r2SCAN predicts that orthorhombic Bi₂WO₆ (P2₁2₁2₁, No. 19) has a total magnetic moment of 0.00 μB/formula unit.
r2SCAN+U+rVV10 predicts that Ag3VCl7 (Cm) has a total magnetic moment of 1.00 μB/formula unit.
r2SCAN predicts that orthorhombic Sr₂Fe₃O₃S₂ (Pbam, No. 55) has a total magnetic moment of 0.00 μB/formula unit.
WC predicts that trigonal Mn₃Fe₂Ni (P3m1, No. 156) (remark: another spin order may be lower) has a total magnetic moment of 14.81 μB/formula unit.
HSE06 predicts that GaSiS (R-3m) has a total magnetic moment of 0.00 μB/formula unit.
r2SCAN gives monoclinic MoSb₂Se (P2₁/c, No. 14) a total magnetic moment of 0.00 μB/formula unit.
r2SCAN+rVV10 predicts that Ba3AlAs3 (Cmce) has a total magnetic moment of 0.00 μB/formula unit.
r2SCAN+U predicts that Rb2CuNi3F12 (R-3m) has a total magnetic moment of 3.00 μB/formula unit.